The nitrogen–sulfur complex (N_O–S_O) in alpha-quartz SiO2 was studied in HSE06 (remark: the host may rearrange around N_O–S_O(+3); N_O–S_O(+3) may not be converged; shallow levels aren't counted), where its highest stable charge state q_max equals 3 e.

Within HSE06, Nb on Ti's site next to a vacancy of Ti in rutile TiO2 in P42/mnm (remark: sensitive to the host's soft mode; the host may rearrange around Nb_Ti–v_Ti(+1); shallow levels aren't counted) is found to have a highest stable charge state q_max of 1 e.

A hydrogen interstitial (H_i) in hexagonal La2O3 was studied in HSE06 (remark: shallow levels aren't counted), where its highest stable charge state q_max equals 1 e and its lowest stable net charge equals -1 e.

Within HSE06, B on Si's site next to S on C's site in 4H-SiC in P63mc (remark: shallow levels aren't counted) is found to have a highest stable charge state q_max of 1 e and a lowest stable net charge of 0 e.

The hydrogen–oxygen complex (H_i–O_i) in monoclinic Ga2O3 was studied in HSE06 (remark: shallow levels aren't counted), where its highest stable charge state q_max equals 2 e and its lowest stable net charge equals -1 e.

Within HSE06, the gold–gallium complex (Au_Si–Ga_Si) in diamond cubic Si (remark: shallow levels aren't counted) is found to have a highest stable charge state q_max of 1 e and a lowest stable net charge of -2 e.